Computed values

Task: estimate the r²SCAN result for AlBa₂H₇ (space group C2/c, no. 15).
Answer: single-crystal elastic constant C46 3.0 GPa